r2SCAN meta-GGA predicts that rhombohedral Ba2SrSbO6 (R-3) has an energy above hull of 46 meV/atom, a cohesive energy of 5.02 eV/atom, a states at Fermi level of 0.58 per eV per atom, an unenhanced Sommerfeld coefficient of 13.8 mJ/(mol K²), a density of 5.89 g/cm³ and a formation energy with spin-orbit coupling of -2.465 eV/atom. r2SCAN meta-GGA gives orthorhombic LaAu3Sn (Cmcm) an energy above hull of 71 meV/atom, a cohesive energy of 4.09 eV/atom, a states at Fermi level of 0.44 per eV per atom, an unenhanced Sommerfeld coefficient of 5.15 mJ/(mol K²), a density of 12.02 g/cm³ and a formation energy with spin-orbit coupling of -0.611 eV/atom. r2SCAN meta-GGA predicts that Mg8RhSn2 (Immm) has an energy above hull of 54 meV/atom, a cohesive energy of 2.55 eV/atom, a states at Fermi level of 0.33 per eV per atom, an unenhanced Sommerfeld coefficient of 8.5 mJ/(mol K²), a density of 3.80 g/cm³ and a formation energy with spin-orbit coupling of -0.221 eV/atom. PBEsol+DMFT gives the (100) tetragonal SrRh2Zn2 surface (I4/mmm) (thickness t = 10.6 Å) an electronic heat capacity coefficient γ of 6.670 mJ/(mol K²). r2SCAN+rVV10 predicts that tetragonal La8As5P (I-4) has an energy above hull of 22 meV/atom, a cohesive energy of 5.31 eV/atom, a states at Fermi level of 1.05 per eV per atom, an unenhanced Sommerfeld coefficient of 34.7 mJ/(mol K²) and a density of 6.58 g/cm³. In experiments on V3Si (Pm-3n), the Sommerfeld coefficient is 52.8 mJ/(mol K²) (A15). PBEsol+DMFT gives cubic V3Si an electronic heat capacity coefficient γ of 24.672 mJ/(mol K²). r2SCAN meta-GGA predicts that monoclinic Pd12Pt5Au (C2/m) has an energy above hull of 16 meV/atom, a cohesive energy of 4.53 eV/atom, a states at Fermi level of 1.32 per eV per atom, an unenhanced Sommerfeld coefficient of 56.0 mJ/(mol K²), a density of 14.89 g/cm³ and a formation energy with spin-orbit coupling of -0.031 eV/atom. r2SCAN meta-GGA predicts that tetragonal Li2AgSn2 (I41/amd) has an energy above hull of 0.0 meV/atom, a cohesive energy of 2.83 eV/atom, a states at Fermi level of 0.22 per eV per atom, an unenhanced Sommerfeld coefficient of 2.60 mJ/(mol K²), a density of 5.67 g/cm³ and a formation energy with spin-orbit coupling of -0.326 eV/atom. r2SCAN+rVV10 gives rhombohedral Ba3Pt2 (R-3m) an energy above hull of 47 meV/atom, a cohesive energy of 4.48 eV/atom, a states at Fermi level of 0.35 per eV per atom, an unenhanced Sommerfeld coefficient of 4.15 mJ/(mol K²), a density of 6.70 g/cm³ and a formation energy with spin-orbit coupling of -0.627 eV/atom. r2SCAN meta-GGA gives triclinic Ca3Al3N5 (P-1) an isochoric heat capacity (50 K) of 21 J/(mol K), an isochoric heat capacity (100 K) of 69 J/(mol K), an isochoric heat capacity (200 K) of 150 J/(mol K), an isochoric heat capacity (298 K) of 197 J/(mol K), an isochoric heat capacity (600 K) of 250 J/(mol K) and an isochoric heat capacity (1000 K) of 265 J/(mol K). r2SCAN+rVV10 predicts that amorphous Ge21As20S59 (remark: a learned potential made the glass) has a vibrational entropy at 300 K of 3.84 k_B per atom and a zero-point energy of 40.1 meV/atom. PBEsol+DMFT gives tetragonal Co2Ni2GeTi (P4mm) an electronic heat capacity coefficient γ of 14.862 mJ/(mol K²). r2SCAN+rVV10 predicts that tetragonal CmTeCl (P4/nmm) has a vibrational entropy (50 K) of 0.79 k_B per atom, a vibrational entropy (100 K) of 2.07 k_B per atom, a vibrational entropy (200 K) of 3.85 k_B per atom, a vibrational entropy (298 K) of 4.98 k_B per atom, a vibrational entropy (600 K) of 7.04 k_B per atom and a vibrational entropy (1000 K) of 8.56 k_B per atom. r2SCAN meta-GGA predicts that Y4Ni3Ag (Pmm2) has an energy above hull of 35 meV/atom, a cohesive energy of 4.49 eV/atom, a states at Fermi level of 0.71 per eV per atom, an unenhanced Sommerfeld coefficient of 13.36 mJ/(mol K²) and a density of 6.28 g/cm³. r2SCAN meta-GGA predicts that crystalline PtAl2 has a volume change on forming from the elements of 9.19 %, a heat of formation of -279.6 kJ/mol and an energy above competing phases of -8.7 kJ/mol. first-order quasi-harmonic phonons in HSE06 (with r2SCAN's k-mesh correction) gives CaPt3O6 (Cmmm) a mean linear thermal expansion at 300 K by HSE06 of 4.7 10⁻⁶/K, a mean linear thermal expansion from 300 to 1000 K by HSE06 of 6.1 10⁻⁶/K, a mean Grüneisen parameter at 300 K by HSE06 of 1.18, a thermal pressure coefficient at 300 K by HSE06 of 3.00 MPa/K, a Reuss bulk modulus at 300 K by HSE06 of 210.2 GPa and a heat capacity at constant pressure at 300 K by HSE06 of 181 J/(mol K).